Task: estimate the rev-vdW-DF2 result for InB3N2P2 in Pmm2.
Answer: cell volume V (Z = 1) 112.8 Å³

Q: What does AM05 give for tetragonal Ti₂HgN₂ in No. 99?
A: The unit cell volume is 78.24 Å³ and the number of formula units Z is 1.

Q: What does DFT (r2SCAN) give for rhombohedral InGaO₃ in No. 148?
A: The cell volume (hexagonal axes, Z = 6) is 333.9 Å³ and the volume per atom is 11.13 Å³.

Task: estimate the EAM (force field) result for hexagonal NiAl₇ in No. 187 (remark: doubtful: it relaxed to a cell whose proportions differ from the given one's by over 8%).
Answer: volume of the conventional unit cell (Z = 1) 129.3 Å³

Task: estimate the hybrid DFT (HSE06) result for monoclinic Lu₂RuO₅ in No. 14.
Answer: unit cell volume 384.6 Å³, number of atoms in the cell 32 and volume per atom 12.02 Å³

Task: estimate the N12 result for cubic MgNbRuAl in No. 216.
Answer: unit cell volume 245.8 Å³ and number of atoms in the cell 16

Q: What does DFT (r2SCAN) give for tetragonal Mg₂CdZn₂Te₅ in No. 119?
A: The unit cell volume is 638.5 Å³, the number of atoms in the cell is 20 and the volume per atom is 31.93 Å³.

Q: What does r²SCAN+rVV10 give for InZr2AsTe2 in P-3m1?
A: The unit-cell volume is 154.7 Å³ and the number of atoms in the cell is 6.

Q: What does DFT (r2SCAN) give for hexagonal MgRu₆As₄ in No. 187?
A: The cell volume V is 165.0 Å³ and the number of atoms in the cell is 11.

Q: What does r²SCAN+U give for tetragonal LiNi₂FeO₄ in No. 119?
A: The cell volume is 142.4 Å³, the number of formula units Z is 2 and the volume per atom is 8.900 Å³.

Q: What does MACE-MPA-0 (machine-learned potential) give for ZrTiN2 in P4/mmm?
A: The volume of the conventional unit cell is 44.51 Å³ and the number of formula units Z is 1.

Task: estimate the hybrid DFT (HSE06) result for orthorhombic Ba₃Y in No. 65.
Answer: unit cell volume (8 atoms) 432.7 Å³